With HSE06 hybrid DFT, we obtain for a Zn self-interstitial in monoclinic ZnMg4O5 in C2/m (remark: further charges may be stable) a transition level ε(2+/+) measured from the VBM of 3.83 eV, a transition level ε(2+/+) measured down from the CBM of 1.57 eV, a transition level ε(+/0) measured from the VBM of 4.30 eV and a transition level ε(+/0) measured down from the CBM of 1.10 eV.

With r2SCAN+rVV10, we obtain for orthorhombic CuBa2S3 in Immm an ε1 at 633 nm of 6.1 and an imaginary part of the relative permittivity at 633 nm of 1.3.

With r2SCAN meta-GGA, we obtain for orthorhombic Zn4ScY in Immm an electronic DOS at the Fermi energy of 0.57 per eV per atom.

With r2SCAN meta-GGA, we obtain for tetragonal SnPd5Li2 in I4/mmm an occupation n_4d per Pd atom of 9.4, an EF-referenced center of mass of the occupied Pd 4d partial DOS of -2.77 eV, an occupation n_5s per Sn atom of 1.3, an EF-referenced center of mass of the occupied Sn 5s partial DOS of -8.33 eV, an occupation n_5p per Sn atom of 2.7 and an EF-referenced center of mass of the occupied Sn 5p partial DOS of -3.97 eV.

Calculations on hexagonal Zn4Cu2Sr3 in P-6m2 with r2SCAN meta-GGA yield a lightness in the CIE L*a*b* color space of 85, a CIELAB a* of 1, a yellowness (b*) of 4 and a CIELAB chroma of 4.

Calculations on the Cu interstitial in hexagonal diamond Si in P63/mmc (at the allowed chemical potentials that minimize its formation energy) with r2SCAN with HSE06 band edges yield a defect formation energy at mid-gap of 1.71 eV.

Calculations on rhombohedral Zn16CoY2 in R3m with r2SCAN meta-GGA yield an elastic tensor component C11 of 174 GPa, an elastic tensor component C12 of 62.6 GPa, an elastic tensor component C13 of 52.9 GPa, an elastic tensor component C33 of 179 GPa, an elastic tensor component C44 of 52.7 GPa and an elastic tensor component C14 of -4.2 GPa.

Calculations on cubic Al4YCa in F-43m with r2SCAN meta-GGA yield an average vacancy-set energy of 1.48 eV.

With r2SCAN meta-GGA, we obtain for an isolated Sn solute atom in orthorhombic CoWP in Pnma (remark: it replaces P; with a chemical potential of -0.88 eV for the replaced atom) a solution energy referenced to the solute's elemental chemical potential of 3.07 eV.

Calculations on orthorhombic IrFe5Ti6 in Cmmm with r2SCAN meta-GGA yield an iridium site moment of 0.11 μB.

Calculations on electrons in the conduction band of monoclinic Na2Ba2B10O19H2 in C2 with HSE06+SOC yield a Seebeck coefficient S at T = 900 K and doping concentration 1e+18 cm⁻³ of -580 μV K⁻¹, a Seebeck coefficient S at T = 900 K and doping concentration 1e+19 cm⁻³ of -383 μV K⁻¹, a Seebeck coefficient S at T = 900 K and doping concentration 1e+20 cm⁻³ of -194 μV K⁻¹ and a Seebeck coefficient S at T = 900 K and doping concentration 1e+21 cm⁻³ of -53 μV K⁻¹.

Calculations on monoclinic Mg5CaSe6 in C2/m with r2SCAN meta-GGA yield a calculated energy gap of 2.83 eV.

Calculations on Pd2Se in C2/c with r2SCAN meta-GGA yield a selenium electric field gradient (Vzz) of -4.92 ×10²¹ V/m² and an EFG asymmetry parameter η at the Se site of 0.06.

Calculations on orthorhombic RhNi4Y in Cmmm with r2SCAN meta-GGA yield an elastic tensor component C44 of 71.0 GPa, an elastic tensor component C55 of 82.7 GPa and an elastic tensor component C66 of 74.1 GPa.

With GGA-PBEsol, we obtain for TiNiSi-type CoMnGe a mean atomic volume of 12.4 A^3/atom.

With r2SCAN meta-GGA, we obtain for tetragonal AgPd3 in I4/mmm an ε1 at 633 nm of -11 and an imaginary part of the relative permittivity at 633 nm of 19.

Calculations on orthorhombic GaO in Imm2 with r2SCAN meta-GGA yield a B/G ratio of 1.75, a longitudinal elastic wave velocity (vl) of 5.38 km/s, a vt of 3.06 km/s, an average sound velocity of 3.40 km/s, a T_Debye of 408 K and a minimum lattice contribution to the thermal conductivity of 1.0 W/(m·K).

Calculations on the Cd vacancy in tetragonal BeCdS2 in I-42d (at the allowed chemical potentials that minimize its formation energy) with r2SCAN with HSE06 band edges (remark: further charges may be stable) yield a formation energy E_f of the defect with charge +4 for a Fermi level at the top of the valence band of 0.61 eV, a formation energy E_f of the defect with charge +2 for a Fermi level at the top of the valence band of 0.79 eV, a formation energy E_f of the defect with charge 0 for a Fermi level at the top of the valence band of 2.17 eV, a formation energy E_f of the defect with charge -1 for a Fermi level at the top of the valence band of 3.21 eV and a formation energy E_f of the defect with charge -2 for a Fermi level at the top of the valence band of 4.62 eV.

Calculations on N vacancy in baddeleyite-type NbON in P21/c with r2SCAN with HSE06 band edges (remark: further charges may be stable) yield a luminescence band width at room temperature for capture of a hole by the defect with charge +1 of 0.40 eV.

With PBEsol+DMFT, we obtain for tetragonal CuCoTi4 in P4/mmm (in the unit cell of Ti4CoAg) a long-time d-shell moment in the paramagnet (maximum over sites) of 0.350 μB, a max. d-shell μ_inst of 1.681 μB and a m*/m_band of 1.367.

With r2SCAN+rVV10, we obtain for a film of K (110) on ζ-Fe2N-type W2C (101) a reversible work per unit area to separate the interface into two free surfaces of 1.10 J/m^2, a work of adhesion Wad (at most 2γ_metal) of 0.26 J/m^2, an angle of contact of 0 degrees and an equilibrium interface separation deq of 2.36 angstrom.

Calculations on amorphous Zr55Hf26Si19 oxide with r2SCAN with HSE06's shift (remark: a learned potential made the glass) yield a calculated E_Tauc of 5.275 eV and a n at 633 nm of 2.029.

With r2SCAN meta-GGA, we obtain for monoclinic Sc6As2SeS3 in C2/m an ε1 at 633 nm of 1.9 and an imaginary part of the relative permittivity at 633 nm of 3.8.

Calculations on the (110) monoclinic Au5Ta surface in C2/m (d_slab = 8.3 Å) with r2SCAN meta-GGA yield a mean nearest-neighbour distance of 2.710 angstrom, a vertical distance between the film's topmost and bottommost nuclei of 7.248 angstrom and a shortest nearest-neighbor distance of 2.670 angstrom.

Calculations on Sc3Mg2Pd3 in P63/mcm with r2SCAN meta-GGA yield an imaginary part of the interband dielectric function at 0.5 eV of 77, an imaginary part of the interband dielectric function at 0.75 eV of 75, an imaginary part of the interband dielectric function at 1 eV of 50, an imaginary part of the interband dielectric function at 1.25 eV of 34, an imaginary part of the interband dielectric function at 1.5 eV of 24 and an imaginary part of the interband dielectric function at 2 eV of 14.

With r2SCAN+rVV10, we obtain for triclinic C16H38Cl2CuN6O8 in P-1 a μ_0M_s of 0.020 T.

Calculations on Tutton salt Tl2Zn(SO4)2·6H2O with r2SCAN meta-GGA yield an average QTAIM atomic volume of Tl of 30.9 Å³, an average QTAIM atomic volume of Zn of 8.8 Å³, an average QTAIM atomic volume of H of 1.7 Å³, an average QTAIM atomic volume of S of 3.6 Å³ and an average QTAIM atomic volume of O of 16.9 Å³.

With r2SCAN with HSE06 band edges, we obtain for a Sr antisite on the Sc site in triclinic SrSc2Se4O12 in P-1 (1e (0.5, 0.5, 0)) (remark: further charges may be stable) a N_unpaired (q = 0) of 1 and a N_unpaired (q = -1) of 0.00.

With GGA-PBEsol, we obtain for orthorhombic perovskite InYO3 a bulk modulus B of 157 GPa.

With r2SCAN meta-GGA, we obtain for Mn2FeB2 in P4/mbm a bulk modulus B of 222 GPa.

Calculations on tetragonal Au4Cu4Ge in I4/mmm with r2SCAN meta-GGA yield a Cu 3d PDOS at EF (states/eV/Cu atom) of 0.10, an Au 5d PDOS at EF (states/eV/Au atom) of 0.086, a Ge 4s PDOS at EF (states/eV/Ge atom) of 0.082 and a Ge 4p PDOS at EF (states/eV/Ge atom) of 0.50.

With r2SCAN meta-GGA, we obtain for monoclinic HgSn4PbSe6 in P2/m ((010) biaxial strain, ε = +2%) a mean density of states in a window of roughly ±0.4 eV centred on EF of 0.199 states/eV per atom, an E_strained − E_unstrained of 4.502 meV/atom and an average in-plane stress (tensile positive) of 1.308 GPa.